First-principles data

Compound	Space group	Theory	Remark	Result
Ga₂In₄N₃As₃	Cm, no. 8	PET-OMAD-S (machine-learned potential)	-	cell volume (Z = 2) 468.2 Å³; volume per atom 19.51 Å³
TaNbS6	Pm	PBE	-	cell volume 160.2 Å³; number of formula units Z 1; volume per atom 20.02 Å³
diamond-cubic Ge	Fd-3m	PBEsol	-	cell volume (8 atoms) 187.5 Å³; volume per atom 23.44 Å³
PbBiO2Cl	P4/mmm	r2SCAN	-	cell volume (Z = 2) 195.7 Å³
Ru-Ir-Ga compound RuIr₃Ga₄	Pmmm, no. 47	r2SCAN	-	cell volume (Z = 1) 109.6 Å³; volume per atom 13.70 Å³
Li2PtGa	F-43m	PBE	-	cell volume 224.2 Å³; number of atoms in the cell 16; volume per atom 14.01 Å³
CSi₉	I4̄m2, no. 119	GFN1-xTB (tight binding)	-	cell volume 388.2 Å³; number of atoms in the cell 20
CrMn₂B₄ (chromium manganese boride)	Immm, no. 71	r2SCAN	-	cell volume 113.4 Å³; number of formula units Z 2
MgRh6BeP3	P-6m2	r2SCAN	-	cell volume (11 atoms) 146.8 Å³
AlScGaInO₆	Cm, no. 8	MACE-MPA-0 (machine-learned potential)	-	cell volume (20 atoms) 243.7 Å³
MnRbPBr	Cc, no. 9	PBEsol	not the ground state	cell volume 443.7 Å³; number of atoms in the cell 16
LaSnO2Br	Fmm2	HSE06	-	cell volume (Z = 12) 1197 Å³; volume per atom 19.96 Å³
W-Mo compound W₃Mo₂	Fmmm, no. 69	r2SCAN	-	cell volume (20 atoms) 317.3 Å³; volume per atom 15.87 Å³
Ag₂CaSnCl₆ (silver calcium tin chloride)	R3, no. 146	WC	-	cell volume (hexagonal axes) 776.0 Å³; number of formula units Z 3
Ca₃Ag₆Sn₅Si (calcium silver tin silicide)	Fmm2, no. 42	PET-MAD-S 1.6 (machine-learned potential)	-	cell volume 1418 Å³; number of atoms in the cell 60
SrAg₂SnSe₄ (strontium silver tin selenide)	I222, no. 23	HSEsol	-	cell volume (16 atoms) 420.2 Å³
Mg-Ru-Sn compound Mg₂Ru₅Sn₃	I4/m, no. 87	r2SCAN	-	cell volume 628.8 Å³; number of atoms in the cell 40
MoV₃O₈ (molybdenum vanadium oxide)	C2/m, no. 12	MACE-MPA-0 (machine-learned potential)	-	cell volume (24 atoms) 259.5 Å³; volume per atom 10.81 Å³
OF₈S	P1̄, no. 2	r2SCAN+rVV10	-	cell volume (20 atoms) 253.0 Å³; volume per atom 12.65 Å³
HfPdAuAl	F-43m	SCAN	-	cell volume 266.9 Å³; number of formula units Z 4; volume per atom 16.68 Å³
Ti4Mo	I4/m	EAM (force field)	-	cell volume (Z = 2) 172.3 Å³; volume per atom 17.23 Å³
wurtzite cadmium(II) selenide	-	PBEsol	-	cell volume 113.0 Å³; number of atoms in the cell 4
MgCd₂OsO₆ (magnesium cadmium osmium oxide)	P2₁/c, no. 14	r2SCAN	-	cell volume 226.0 Å³; number of atoms in the cell 20; volume per atom 11.30 Å³
ZrTiSe₄ (zirconium titanium selenide)	P4̄m2, no. 115	PET-OMAD-S (machine-learned potential)	-	cell volume 132.1 Å³; number of formula units Z 1
skutterudite Os₄CeP₁₂	-	r2SCANh	-	cell volume (Z = 2) 525.3 Å³; volume per atom 15.45 Å³
Mg₂FeC₆N₆	P3̄1m, no. 162	r2SCAN	-	cell volume (Z = 1) 195.9 Å³
rutile SnO2	P42/mnm	PBE	-	cell volume (Z = 2) 77.28 Å³
AgPt3O6	Cmmm	r2SCAN	-	cell volume 233.8 Å³; number of formula units Z 2
Mn-Pt-Zn compound MnPt₂Zn₆	C2/m, no. 12	r2SCAN	-	cell volume 255.6 Å³; number of atoms in the cell 18
Na₂GeSe₃	Cmc2₁, no. 36	r2SCAN+rVV10	-	cell volume (Z = 4) 679.0 Å³
In₂GeSiO₇	Cm, no. 8	SevenNet-l3i5 (machine-learned potential)	-	cell volume 284.0 Å³; number of atoms in the cell 22; volume per atom 12.91 Å³
wolframite-type MnMoO4	P2/c	PBEsol	-	cell volume (Z = 2) 128.4 Å³; volume per atom 10.70 Å³